Computed values

Q: What does r2SCAN+U give for Ba₂CrLaO₆ (space group C2/m)?
A: The unsigned quadrupole coupling constant (QCC) of La is 21.9 MHz, the La NQR frequency ν_NQR (highest line) is 4.53 MHz, the electric field gradient (EFG) Vzz at chromium nuclei is 9.15 ×10²¹ V/m², the asymmetry parameter η of the Cr EFG tensor is 0.56, the unsigned quadrupole coupling constant (QCC) of Cr is 33.2 MHz and the Cr NQR frequency ν_NQR (highest line) is 17.4 MHz.

Q: What does r2SCAN with HSE06 band edges give for interstitial oxygen in hafnium germanate (space group I4₁/a) (at the chemical potential limit most favorable to the defect)?
A: The E_form (EF at midgap) is 3.09 eV.

Task: estimate the DFT (r2SCAN) result for a (110) slab of L12 lanthanum tristannide (LaSn termination above 2 Sn and, on the other side, 2 Sn termination above LaSn).
Answer: averaged surface energy E_surf 0.64 J/m² and average isotropic surface stress (positive = tensile) 0.6 N/m

Q: What does r2SCAN+rVV10 with dielectric-dependent hybrid r2SCAN band edges give for cubic AlP(110) on cubic Si(110)?
A: The barrier height for holes going from AlP to Si is -1.28 eV.
As measured, the interface of AlP with Si has a valence band offset of 1.35 eV (Si's edge is the higher).

Task: estimate the DFT (r2SCAN) result for Ca₂NSbSr (space group P4/mmm) (absolute temperature 600 K).
Answer: lattice thermal conductivity κL in the a direction 2.2 W/m·K, phonon thermal conductivity along b 2.2 W/m·K and LTC along the c-axis 1.7 W/m·K

Q: What does r2SCAN+rVV10 give for CaF₂(110) covered by Au(001) (remark: this method failed a lab check: a work of adhesion's change between two substrates)?
A: The work of separation is 0.50 J/m², the adhesion energy Wad (capped at twice the metal's surface energy) is 0.50 J/m² and the contact angle (CA) is 130 deg.

Q: What does DFT (r2SCAN) give for Ge₂Pt₃Sr (space group P6/mmm)?
A: The imaginary part of the interband dielectric function at 0.5 eV is 51, the imaginary part of the interband dielectric function at 0.75 eV is 41, the imaginary part of the interband dielectric function at 1 eV is 26, the imaginary part of the interband dielectric function at 1.25 eV is 23, the imaginary part of the interband dielectric function at 1.5 eV is 17 and the imaginary part of the interband dielectric function at 2 eV is 12.

Q: What does r2SCAN+rVV10 with HSE06 band edges give for cubic Al(100) on a monoclinic Ba₂ZnO₃(001) substrate (remark: this method failed a lab check: a barrier's change between two metals on one substrate)?
A: The n-type Schottky barrier is 0.955 eV and the p-type Schottky barrier is 3.51 eV.

Task: estimate the DFT (r2SCAN) result for AlCo₂Ge₂ (space group P3̄m1).
Answer: mean Bader atomic volume of cobalt 14.5 Å^3, mean Bader atomic volume of aluminum 6.0 Å^3 and mean Bader atomic volume of germanium 15.6 Å^3

Task: estimate the DFT (r2SCAN) result for Ni₂O₅P (space group Pnma) (remark: the magnetic order is undecided).
Answer: largest site-resolved magnetic moment 1.70 μ_B, saturation magnetisation μ_0M_s 0.14 T, magnitude of the spin polarisation of the Fermi-level density of states 94 % and FM stabilisation energy against the most favourable competing order -2 meV per magnetic atom

Task: estimate the r2SCAN+rVV10 result for Mg₃Se₂Te (space group Cc).
Answer: single-crystal elastic constant C11 72.6 GPa, single-crystal elastic constant C12 35.6 GPa, single-crystal elastic constant C13 30.6 GPa, single-crystal elastic constant C22 72.3 GPa, single-crystal elastic constant C23 30.9 GPa and single-crystal elastic constant C33 76.9 GPa

Q: What does DFT (r2SCAN) give for Pt₂ScZn₂ (space group P2₁/m)?
A: The density of states at the Fermi energy including spin-orbit interaction is 0.39 per eV per atom and the SOC-corrected cohesive energy is 4.25 eV per atom.

Task: estimate the DFT (r2SCAN) result for a (100) slab of Cr₃Pt (space group Pm3̄n) (Cr termination above Cr₂Pt).
Answer: E_vac − EF 3.9 eV

Task: estimate the hybrid DFT (HSE06) result for MgCd3Se4 (space group P-43m).
Answer: lattice thermal conductivity κa at 300 K (Boltzmann transport, HSE06 hybrid functional) 6.32 W/m·K, lattice thermal conductivity along the b axis at 300 K from the Boltzmann transport equation with HSE06 6.32 W/m·K, BTE-predicted c-direction phonon thermal conductivity κph at 300 K in HSE06 6.32 W/m·K, mean free path above which phonons carry half of the heat at 300 K (Boltzmann transport, HSE06) 149.4 nm, mean phonon thermal conductivity κph at 300 K for isotopically pure material (Boltzmann transport, HSE06) 6.43 W/m·K and proportion of heat-carrying phonon scattering due to 4-phonon interactions at 300 K (Peierls-Boltzmann equation, HSE06 hybrid functional) 21.0 %

Q: What does hybrid DFT (HSE06) give for Cl₆CrCuK (space group C2)?
A: The theoretical bandgap energy is 2.8 eV.

Q: What does DFT (r2SCAN) give for Cu₆GeLi₁₁NaSn₅ (space group P3m1)?
A: The cell volume per atom is 15 Å^3/atom.

Q: What does DFT (r2SCAN) give for CoHf₃Ni₂Si₃ (space group P3m1) (uniaxial strain ∥ [0001]: +3%)?
A: The DOS near EF (about ±0.2 eV) is 0.595 states/eV per atom, the elastic strain energy is 6.613 meV per atom and the applied uniaxial stress (σ > 0 for tension) is 4.074 GPa.

Q: What does DFT (r2SCAN) give for Au₂RhZn₈ (space group C2/m)?
A: The width of the energy range where the principal components of Re ε differ in sign is 0.00 eV and the average interband ε₂ between 800 and 2500 nm is 43.

Q: What does DFT (r2SCAN) give for CaY4Cu5 (space group P4/mmm)?
A: The resistivity–mean free path product along the worst axis is 22.2 ×10⁻¹⁶ Ω m².

Task: estimate the DFT (r2SCAN) result for CoIO₆Rh (space group P3̄1c).
Answer: net spin moment 0.0 μ_B/atom

Task: estimate the hybrid DFT (HSE06) result for a (201̄) slab of F₇PaRb₂ (space group C2/c) (a half-occupied layer of F termination above a half-occupied layer of F and F, from the bulk band edges).
Answer: E_vac − E_VBM 10.3 eV

Task: estimate the DFT (r2SCAN) result for B₂BaH₁₁N (space group Pnma).
Answer: electric field gradient (EFG) Vzz at barium nuclei -6.87 ×10²¹ V/m², asymmetry parameter η of the Ba EFG tensor 0.12, unsigned quadrupole coupling constant (QCC) of Ba 39.2 MHz, Ba NQR frequency ν_NQR (highest line) 19.7 MHz, electric field gradient (EFG) Vzz at nitrogen nuclei -7.30 ×10²¹ V/m² and asymmetry parameter η of the N EFG tensor 0.03

Q: What does DFT-PBEsol give for Au₂CoSc₃ (space group P4/mmm)?
A: The lowest zone-centre optic mode frequency (negative when imaginary) is 54.74 cm^-1.

Q: What does DFT-PBEsol give for InN₃ScY (space group Imm2) (uniaxial strain ∥ [001]: +1.5%)?
A: The cell volume per atom is 13 Å^3/atom.